DFT results

formula & case & functional & ionization potential [eV] \\
\hline
strontium nitride fluoride & slab cut parallel to the (11$\bar{2}$0) plane, about 8 Å thick ({110} on the underlying cubic axes), with H for the outermost F & DFT (PBE) & 2.39 \\